Computed values

orthorhombic Y₂S₂BrI (space group Pmm2), in the unit cell of Sc₂S₂BrI / rVV10 / calculated energy gap 1.86 eV